At the DFT-LDA level, tetragonal Mo4Ag (I4/m, No. 87) shows a volume of the unit cell of 154.3 Å³, a number of atoms in the cell of 10 and a volume per atom of 15.43 Å³.

According to revPBE+D3, hexagonal CeNi2Al3 (P6/mmm, No. 191) has a volume of the unit cell (6 atoms) of 93.24 Å³.

According to PET-OMat-S+D3(BJ) (machine-learned potential), trigonal ordered GaSe0.75S0.25 (P3m1, No. 156) has a volume of the unit cell of 190.5 Å³, a number of atoms in the cell of 8 and a volume per atom of 23.81 Å³.

According to r2SCAN meta-GGA, La2Cu2Tl (P4/mbm) has a volume of the unit cell of 244.9 Å³ and a number of formula units Z of 2.

At the r2SCAN meta-GGA level, monoclinic ordered Zn7In0.5Ga1.5O10 (P2/m, No. 10) shows a volume of the unit cell of 440.0 Å³ and a number of atoms in the cell of 38.

According to MACE-MPA-0+D3(BJ) (machine-learned potential), monoclinic Sr2AuBiO6 (C2/m, No. 12) has a volume of the unit cell (Z = 2) of 305.6 Å³.

At the r2SCAN+U level, orthorhombic Al2VO4 (Imma, No. 74) shows a volume of the unit cell (Z = 8) of 544.3 Å³.

At the DFT-LDA level, trigonal SnSi3O8 (P3m1, No. 156) shows a volume of the unit cell of 230.8 Å³ and a number of formula units Z of 1.